Calculations on Ca2Cr(PO4)2·2H2O (P-1, No. 2) with r2SCAN+U yield an O 2p electron count per atom (filled states) of 5.1 and an O 2p-band center vs. VBM (occupied states) of -5.42 eV.
With r2SCAN+rVV10, we obtain for C18H14BrN3O2S (P-1) a C 2p electron count per atom (filled states) of 2.7, a C 2p-band center vs. VBM (occupied states) of -5.12 eV, a H 1s electron count per atom (filled states) of 0.7, a H 1s-band center vs. VBM (occupied states) of -6.09 eV, an O 2p electron count per atom (filled states) of 4.4 and an O 2p-band center vs. VBM (occupied states) of -4.32 eV.
Calculations on LaRhAuGa2 intermetallic (P4/nmm, No. 129) with DFT-r2SCAN yield a La 5d electron count per atom (filled states) of 2.0, an occupied La 5d band center relative to the Fermi level of -2.56 eV, a La 4f electron count per atom (filled states) of 0.2, an occupied La 4f band center relative to the Fermi level of -1.78 eV, a Rh 4d electron count per atom (filled states) of 8.4 and an occupied Rh 4d band center relative to the Fermi level of -2.44 eV.
Calculations on silver zinc chloride (AgZn2Cl5) (Cmcm, No. 63) with r2SCAN+rVV10 yield an Ag 4d electron count per atom (filled states) of 9.9, an Ag 4d-band center vs. VBM (occupied states) of -1.40 eV, a Zn 3d electron count per atom (filled states) of 10, a Zn 3d-band center vs. VBM (occupied states) of -5.62 eV, a Cl 3p electron count per atom (filled states) of 5.6 and a Cl 3p-band center vs. VBM (occupied states) of -2.24 eV.
Calculations on CuGe2SiAs4 (Fmm2, No. 42) with DFT-r2SCAN yield an As 4s electron count per atom (filled states) of 1.6, an occupied As 4s band center relative to the Fermi level of -12.18 eV, an As 4p electron count per atom (filled states) of 3.6 and an occupied As 4p band center relative to the Fermi level of -4.55 eV.
Calculations on titanium sulfide (Ti5S2) (C2/c, No. 15) with DFT-r2SCAN yield a Ti 3d electron count per atom (filled states) of 3.1, an occupied Ti 3d band center relative to the Fermi level of -1.62 eV, a S 3p electron count per atom (filled states) of 4.5 and an occupied S 3p band center relative to the Fermi level of -6.29 eV.
With DFT-r2SCAN, we obtain for strontium silver gallium germanide (SrAg2GaGe) (Imm2, No. 44) a Ge 4s electron count per atom (filled states) of 1.5, an occupied Ge 4s band center relative to the Fermi level of -8.65 eV, a Ge 4p electron count per atom (filled states) of 3.4 and an occupied Ge 4p band center relative to the Fermi level of -2.78 eV.
With DFT-r2SCAN, we obtain for ZrTi5Ru6 intermetallic (Immm, No. 71) a Zr 4d electron count per atom (filled states) of 3.0, an occupied Zr 4d band center relative to the Fermi level of -3.22 eV, a Ti 3d electron count per atom (filled states) of 2.7, an occupied Ti 3d band center relative to the Fermi level of -2.74 eV, a Ru 4d electron count per atom (filled states) of 7.4 and an occupied Ru 4d band center relative to the Fermi level of -3.03 eV.